DFT results

With r²SCAN, we obtain for CuSc₂Si₂ in C2/m a mean energy of a set of vacancies of 1.73 eV.

With r²SCAN with spin–orbit coupling, we obtain for electrons in Ag2SiTe3 in Cmc21 (remark: The undoped crystal's own electrons and holes change the coefficient by 10 μV/K or more up to 10¹⁹ per cm³ at 900 K, and the second set's often at heavier doping and lower temperature too. Those values hang on the gap, and on giving electrons and holes the same relaxation time. r2SCAN usually makes a gap too narrow. HSE06 gives these bands a gap of 1.12 eV) a Seebeck coefficient at 300 K (doping 1e+18 per cm³) of -395 μV/K, a Seebeck coefficient at 300 K (doping 1e+19 per cm³) of -245 μV/K, a Seebeck coefficient at 300 K (doping 1e+20 per cm³) of -145 μV/K and a Seebeck coefficient at 300 K (doping 1e+21 per cm³) of -47 μV/K.

With GGA-PBEsol, we obtain for EuMg₂As₂ in P3̄m1 (under biaxial strain of -1.5% in the (0001) plane, other dimensions fixed) a mean distance to the nearest neighbour of 2.703 Å, a shortest distance from As to its first shell of neighbours of 2.617 Å and a longest distance from As to its first shell of neighbours of 2.720 Å.

With r²SCAN, we obtain for YCo3Al2 in P6/mmm an energy of formation of -0.31 eV per atom.

Calculations on Au₃Ge₂ in P1̄ with r²SCAN yield a states at Fermi level with spin-orbit coupling of 0.31 per eV per atom.

Calculations on HfIn₂MgO₆ in R3 with r²SCAN yield a highest polar longitudinal frequency of 683 cm-1.

Calculations on PdGe on CdS(000-1) with r²SCAN with HSE06 band edges (remark: this method failed a lab check: a barrier's change between two contacts on one III–V crystal; this method failed a lab check: a barrier's change between two nitrides or other such compounds on Si or Ge) yield an electron barrier of 0.32 eV and a hole barrier of 1.84 eV.

With r²SCAN with HSE06 band edges, we obtain for interstitial H in KTaP2O6(P2O7) in P212121 an emission width at 300 K (hole capture at charge 0) of 0.81 eV.